Y2AlN3 (P-3m1) was studied in DFT-PBE, where its unit cell volume (Z = 1) equals 75.83 Å³.
Within DFT-r2SCAN, Cs2LiSb (Cmcm) is found to have a unit cell volume of 704.6 Å³, a number of atoms in the cell of 16 and a volume per atom of 44.04 Å³.
Within DFT-PBE, KScZr<sub>2</sub>O<sub>6</sub> (Amm2) is found to have a unit cell volume (Z = 2) of 288.5 Å³.
Within DFT-PBEsol, AsNbO4 (Pna21) is found to have a conventional cell volume of 313.7 Å³ and a number of formula units Z of 4.
Within vdW-DF3-opt2, pyrite-type RuS2 (Pa-3) is found to have a volume of the unit cell (Z = 4) of 178.3 Å³ and a volume per atom of 14.86 Å³.
Within MACE-MPA-0 (machine-learned potential), Gd2CuPtAl8Ge4 (C2/m) is found to have a cell volume V (Z = 2) of 624.3 Å³.
cubic PbTiO3 (Pm-3m) was studied in DFT-PBEsol, where its unit cell volume equals 60.15 Å³ and its number of atoms in the cell equals 5.
Within DFT-PBEsol, UNCl (P4/nmm) is found to have a unit cell volume of 101.4 Å³ and a number of atoms in the cell of 6.